formula & method & result \\
\hline
Bi$_{2}$Te$_{2}$Se/HfSSe heterobilayer & r²SCAN+rVV10 with HSE06 band edges & conduction band lineup (Bi$_{2}$Te$_{2}$Se measured from HfSSe) -0.241 eV \\
BiI3 on WSe2 & r²SCAN+rVV10 with HSE06 band edges & conduction band lineup (BiI$_{3}$ measured from WSe$_{2}$) -1.12 eV \\
MoSi$_{2}$N$_{4}$/SnSb$_{2}$Te$_{4}$ heterobilayer & r²SCAN+rVV10 with HSE06 band edges & conduction band lineup (MoSi$_{2}$N$_{4}$ measured from SnSb$_{2}$Te$_{4}$) 0.797 eV \\
AlOCl/ZrS$_{2}$ heterobilayer & r²SCAN+rVV10 with HSE06 band edges & conduction band lineup (AlOCl measured from ZrS$_{2}$) 3.67 eV \\